{"formula": "Fe-Rh-Pt compound Fe6RhPt", "sg": "P4/mmm", "xc": "r2SCAN", "reflectivity at 450 nm [%]": 52, "reflectivity at 550 nm [%]": 56, "reflectivity at 633 nm [%]": 59, "reflectivity at 650 nm [%]": 59}
{"formula": "La3SSb2", "sg": "Immm", "xc": "r2SCAN+rVV10", "reflectivity at 450 nm [%]": 34, "reflectivity at 550 nm [%]": 32, "reflectivity at 633 nm [%]": 31, "reflectivity at 650 nm [%]": 31}
{"formula": "nickel indium arsenide (Ni7InAs2)", "sg": "I4/mmm", "xc": "r2SCAN", "reflectivity at 450 nm [%]": 47, "reflectivity at 550 nm [%]": 59, "reflectivity at 633 nm [%]": 62, "reflectivity at 650 nm [%]": 63}
{"formula": "hafnium titanium bismuth arsenide (HfTiBiAs)", "sg": "P-6m2", "xc": "r2SCAN", "reflectivity at 450 nm [%]": 52, "reflectivity at 550 nm [%]": 47, "reflectivity at 633 nm [%]": 47, "reflectivity at 650 nm [%]": 46}
{"formula": "Nb-Ni-Ga compound Nb2Ni9Ga", "sg": "P4/mmm", "xc": "r2SCAN", "reflectivity at 450 nm [%]": 62, "reflectivity at 550 nm [%]": 62, "reflectivity at 633 nm [%]": 63, "reflectivity at 650 nm [%]": 63}
{"formula": "CsNaAu", "sg": "I4/mmm", "xc": "r2SCAN", "reflectivity at 450 nm [%]": 26, "reflectivity at 550 nm [%]": 8, "reflectivity at 633 nm [%]": 52, "reflectivity at 650 nm [%]": 58}
{"formula": "silver bismuth indium selenide (AgBiIn4Se8)", "sg": "R3m", "xc": "r2SCAN+rVV10", "reflectivity at 450 nm [%]": 34, "reflectivity at 550 nm [%]": 32, "reflectivity at 633 nm [%]": 32, "reflectivity at 650 nm [%]": 32}
{"formula": "Sr-Mg-In compound Sr4Mg3In", "sg": "P4/mmm", "xc": "r2SCAN", "reflectivity at 450 nm [%]": 58, "reflectivity at 550 nm [%]": 64, "reflectivity at 633 nm [%]": 56, "reflectivity at 650 nm [%]": 55}
{"formula": "Ti-Rh-Pt compound TiRh4Pt4", "sg": "Cm", "xc": "r2SCAN", "reflectivity at 450 nm [%]": 71, "reflectivity at 550 nm [%]": 72, "reflectivity at 633 nm [%]": 72, "reflectivity at 650 nm [%]": 72}
{"formula": "LiPd7", "sg": "Fm-3m", "xc": "r2SCAN", "reflectivity at 450 nm [%]": 66, "reflectivity at 550 nm [%]": 66, "reflectivity at 633 nm [%]": 73, "reflectivity at 650 nm [%]": 74}
{"formula": "Ba-Pt-Zn-Al compound BaPt2ZnAl", "sg": "I-4m2", "xc": "r2SCAN", "reflectivity at 450 nm [%]": 46, "reflectivity at 550 nm [%]": 55, "reflectivity at 633 nm [%]": 64, "reflectivity at 650 nm [%]": 65}
{"formula": "palladium copper silicide (Pd4Cu5Si)", "sg": "P-1", "xc": "r2SCAN", "reflectivity at 450 nm [%]": 55, "reflectivity at 550 nm [%]": 61, "reflectivity at 633 nm [%]": 64, "reflectivity at 650 nm [%]": 65}
{"formula": "Zr-Cu-Zn compound Zr2Cu2Zn", "sg": "P4/mbm", "xc": "r2SCAN", "reflectivity at 450 nm [%]": 53, "reflectivity at 550 nm [%]": 54, "reflectivity at 633 nm [%]": 55, "reflectivity at 650 nm [%]": 55}
{"formula": "Mg5Ni3", "sg": "C2/c", "xc": "r2SCAN", "reflectivity at 450 nm [%]": 65, "reflectivity at 550 nm [%]": 54, "reflectivity at 633 nm [%]": 61, "reflectivity at 650 nm [%]": 62}
{"formula": "Ce2Rh3Be", "sg": "R-3m", "xc": "r2SCAN", "reflectivity at 450 nm [%]": 58, "reflectivity at 550 nm [%]": 59, "reflectivity at 633 nm [%]": 59, "reflectivity at 650 nm [%]": 59}
{"formula": "Cu5GeP", "sg": "P4/mmm", "xc": "r2SCAN", "reflectivity at 450 nm [%]": 43, "reflectivity at 550 nm [%]": 33, "reflectivity at 633 nm [%]": 40, "reflectivity at 650 nm [%]": 42}
{"formula": "Ca-Y-Ag compound CaYAg10", "sg": "Pmmm", "xc": "r2SCAN", "reflectivity at 450 nm [%]": 61, "reflectivity at 550 nm [%]": 77, "reflectivity at 633 nm [%]": 81, "reflectivity at 650 nm [%]": 81}
{"formula": "O6Pd2Sb", "sg": "P42/mnm", "xc": "r2SCAN", "reflectivity at 450 nm [%]": 32, "reflectivity at 550 nm [%]": 24, "reflectivity at 633 nm [%]": 19, "reflectivity at 650 nm [%]": 20}
{"formula": "VRhIr", "sg": "Cmcm", "xc": "r2SCAN", "reflectivity at 450 nm [%]": 67, "reflectivity at 550 nm [%]": 66, "reflectivity at 633 nm [%]": 64, "reflectivity at 650 nm [%]": 64}
{"formula": "Zr5S8", "sg": "C2/m", "xc": "r2SCAN", "reflectivity at 450 nm [%]": 29, "reflectivity at 550 nm [%]": 19, "reflectivity at 633 nm [%]": 18, "reflectivity at 650 nm [%]": 20}
{"formula": "Ba3Pd7Ga2", "sg": "R-3m", "xc": "r2SCAN", "reflectivity at 450 nm [%]": 50, "reflectivity at 550 nm [%]": 49, "reflectivity at 633 nm [%]": 50, "reflectivity at 650 nm [%]": 50}
{"formula": "Y2BiSb", "sg": "I41/amd", "xc": "r2SCAN+rVV10", "reflectivity at 450 nm [%]": 40, "reflectivity at 550 nm [%]": 40, "reflectivity at 633 nm [%]": 40, "reflectivity at 650 nm [%]": 40}
{"formula": "Y6Ni2Te", "sg": "Immm", "xc": "r2SCAN", "reflectivity at 450 nm [%]": 48, "reflectivity at 550 nm [%]": 47, "reflectivity at 633 nm [%]": 49, "reflectivity at 650 nm [%]": 50}
{"formula": "tetragonal NbO3Sr", "xc": "r2SCAN", "reflectivity at 450 nm [%]": 4, "reflectivity at 550 nm [%]": 14, "reflectivity at 633 nm [%]": 74, "reflectivity at 650 nm [%]": 77}